Formula  Space group  Case  Theory  Remark  Result
NiRhPdPt  I-4m2  -  r2SCAN  -  interband ε2 (3 eV) 14; interband ε2 (5 eV) 5.1
SrB4O7  Pmn21  neutral Sr vacancy, Sr-rich  r2SCAN  -  unrelaxed formation energy 12.00 eV; change of net moment 2 μB
Sr2Pd3CuGe4  P-4m2, No. 115  -  r2SCAN  -  width of hyperbolic range 0.00 eV; mean interband ε2 from 800 to 2500 nm 35
rock-salt BaS  Fm-3m  -  derived from diffusion Monte Carlo on cohesion (with LDA's fixed nodes) and from the RPA on formation and cohesion (on r2SCAN's orbitals)  -  shortfall of the RPA's cohesive energy 0.12 eV per atom
SrCaCdAsSb  Cmc21, No. 36  +1% uniaxial strain along [100]  PBEsol  -  energy relative to the unstrained cell 0.653 meV/atom; uniaxial stress, positive in tension 0.736 GPa
Ga3NPSb  Imm2, No. 44  -  r2SCAN+D3(BJ)-ATM  -  volume 19 Å³ per atom
WMoCo  Fddd, No. 70  -  r2SCAN  -  wavelength (dip in reflectance) 410 nm; reflectance (dip in reflectance) 55 %
protoenstatite (MgSiO3)  -  holes in the valence band  HSE06+SOC  -  Seebeck coefficient at 600 K (doping 1e+18 per cm³) 756 μV/K; Seebeck coefficient at 600 K (doping 1e+19 per cm³) 558 μV/K; Seebeck coefficient at 600 K (doping 1e+20 per cm³) 359 μV/K; Seebeck coefficient at 600 K (doping 1e+21 per cm³) 162 μV/K
Hf2TaZn  P4/mmm  -  r2SCAN  -  nearest neighbours (Hf–Zn) 2.88 Å; nearest neighbours (Hf–Ta) 2.97 Å
anorpiment (As2S3)  P-1, No. 2  substitutional selenium impurity at the arsenic site, site 2i at 0.06 0.14 0.33  r2SCAN+rVV10 with HSE06 band edges  -  unpaired electrons (charge +1) 0.00; unpaired electrons (charge 0) 1; unpaired electrons (charge -1) 0.00
V/InAlP2 (110) Schottky contact  -  -  r2SCAN with HSE06 band edges  this method failed a lab check: a barrier's change between two contacts on one III–V crystal; this method failed a lab check: a barrier's change between two nitrides or other such compounds on Si or Ge  electron barrier 1.19 eV; hole barrier 1.04 eV
Ag4P2S7  C2/c, No. 15  -  r2SCAN  -  static dielectric constant 10